Computed values

orthorhombic AgCrTaS4 (space group Imma, orthorhombic) was studied in r²SCAN with spin–orbit coupling, where its magnetocrystalline anisotropy energy per unit volume equals 0.18 MJ/m³, its μ₀H_a equals 1.5 T, its magnetic hardness parameter √(K/(μ₀M_s²)) equals 1.62, its theoretical maximum energy product equals 17 kJ/m³ and its spin magnetization equals 0.29 T.
hexagonal ScPtGe (space group P-62m, hexagonal) was studied in r2SCAN, where its Ge 4p electron count per atom (filled states) equals 3.1 and its normalized first moment of the occupied Ge 4p projected density of states about E_F equals -3.72 eV.